DFT results

Within r²SCAN, orthorhombic HfFeIr (Imma) is found to have a states at Fermi level with spin-orbit coupling of 0.59 per eV per atom and a cohesive energy with spin-orbit coupling of 6.34 eV/atom. Within r²SCAN, trigonal Sr3ZnTa2O9 (P-3m1) is found to have a bulk modulus of 162 GPa. Within r2SCAN+rVV10, trigonal Rb2Y2Te3S (P3m1) is found to have a mean Bader basin volume (Rb) of 29.0 Å³, a mean Bader basin volume (Y) of 16.2 Å³, a mean Bader basin volume (Te) of 47.9 Å³ and a mean Bader basin volume (S) of 37.0 Å³. Within GGA-PBEsol, Ir (+1.6% uniaxial strain along [110]) is found to have a calculated band gap of 0.00 eV. Measurements on unstrained Ir (fcc, Fm-3m) find a band gap of 0 eV (a metal, no gap).